First-principles data

With PET-OMat-S (machine-learned potential), we obtain for Ag2HgGeS2Te2 in Fmm2 a unit cell volume (32 atoms) of 912.2 Å³.
Calculations on Ti3Se2 in No. 139 with r2SCAN+D3(BJ) yield a unit cell volume (Z = 2) of 182.6 Å³.
With PBE, we obtain for VHfO4 in No. 115 a cell volume V of 62.46 Å³ and a number of formula units Z of 1.
Calculations on KB4C2N3 in No. 63 with r²SCAN yield a conventional cell volume (Z = 8) of 1087 Å³.
Calculations on Ga4B3N7 in No. 160 with PET-OMat-S (machine-learned potential) yield a volume of the unit cell (hexagonal axes, Z = 3) of 387.3 Å³ and a volume per atom of 9.220 Å³.
Calculations on zinc-blende GaP in F-43m with PET-MAD-S 1.6 (machine-learned potential) yield a cell volume V of 161.7 Å³ and a number of atoms in the cell of 8.
With LDA, we obtain for B2 cobalt aluminide a conventional cell volume (2 atoms) of 21.81 Å³.
Calculations on MoW2Ta in No. 15 with PET-OMat-S (machine-learned potential) yield a volume of the conventional unit cell of 264.0 Å³ and a number of formula units Z of 4.
Calculations on YB2C2 in No. 140 with r²SCAN yield a unit cell volume of 204.6 Å³ and a number of atoms in the cell of 20.
With revPBE+D3(BJ), we obtain for inverse perovskite PbBa3O a cell volume (Z = 1) of 168.9 Å³ and a volume per atom of 33.77 Å³.
Calculations on Ga2InP3 in I-4m2 with PBEsol yield a unit cell volume (12 atoms) of 261.1 Å³.
With r²SCAN, we obtain for InOF in P21/c a unit cell volume (12 atoms) of 151.0 Å³.